We ran PBE on Hf2WTi2C5 (R3m) and found that its unit cell volume (hexagonal axes, Z = 3) is 333.1 Å³. We ran MACE-MPA-0+D3(BJ) (machine-learned potential) on GeIn2O7Si (Cm) and found that its unit cell volume is 279.6 Å³ and its number of atoms in the cell is 22. We ran PBEsol on intermetallic YNiGa2 (R-3m) and found that its cell volume (hexagonal axes, 12 atoms) is 210.5 Å³ and its volume per atom is 17.54 Å³. We ran MACE-MPA-0 (machine-learned potential) on Pb4CdTe5 (I4/mmm) and found that its volume of the conventional unit cell (20 atoms) is 683.5 Å³. We ran r²SCAN on SeTeW (P6_3mc) and found that its volume of the unit cell is 144.5 Å³ and its number of formula units Z is 2. When cesium indium hydride (Cs2InH5) (P4/mmm) is calculated with r²SCAN, the unit cell volume is 176.7 Å³ and the number of formula units Z is 1. When AlSb (aluminum antimonide) (F-43m) is calculated with PET-OMAD-S (machine-learned potential), the unit cell volume is 233.2 Å³, the number of formula units Z is 4 and the volume per atom is 29.15 Å³. When ordered Mg0.5Cd0.5Te (R3m) is calculated with r2SCAN+rVV10, the volume of the unit cell (hexagonal axes) is 407.8 Å³, the number of atoms in the cell is 12 and the volume per atom is 33.98 Å³. We ran MACE-MPA-0 (machine-learned potential) on ScNbO4 (scandium niobate) (Cmc2_1) and found that its unit cell volume is 317.5 Å³ and its number of atoms in the cell is 24. When potassium sodium lithium selenide (K2NaLiSe2) (Ibam) is calculated with r2SCAN+rVV10, the unit cell volume is 627.6 Å³, the number of formula units Z is 4 and the volume per atom is 26.15 Å³. We ran HISS on zirconium titanium vanadium nitride (ZrTi4VN6) (R3) and found that its unit cell volume (hexagonal axes, Z = 3) is 343.5 Å³ and its volume per atom is 9.542 Å³. We ran SOGGA11 on lead strontium sulfide (Pb2SrS3) (Immm) and found that its cell volume V is 321.0 Å³ and its number of atoms in the cell is 12.